First-principles data

InSe (I4/mmm, #139) was studied in r2SCAN meta-GGA, where its total spin moment per formula unit equals 0.00 μB. Within r2SCAN meta-GGA, SrSiTeO₆ (P312, #149) is found to have a total spin moment per formula unit of 0.00 μB. Co₆PtFe (P4/mmm, #123) was studied in BLYP (remark: another spin order may be lower), where its total spin moment per formula unit equals 12.79 μB. Within r2SCAN meta-GGA, AlInTe₂ (I4/mcm, #140) is found to have a total spin moment per formula unit of 0.00 μB. Within DFT (PBE), Ni₃Ge₂Si₃As₆ (I-43m, #217) is found to have a total spin moment per formula unit of 0.00 μB. PdFeSe₄ (C2/m, #12) was studied in r2SCAN+rVV10, where its total spin moment per formula unit equals 2.37 μB. Within DFT (PBE), B20 MnGe (remark: other calculations of this phase find no net moment) is found to have a total spin moment per formula unit of 2.00 μB. Within HSE06 hybrid DFT, Hf₂ScNa₅S₈ (C2/m, #12) is found to have a total spin moment per formula unit of 0.00 μB.